Calculated properties

| formula | symmetry | theory | largest absolute integrated magnetization in any Ni atomic sphere [Bohr magnetons] |
|---|---|---|---|
| NaNiP3O9 | R3 | HSE06 | 1.75 |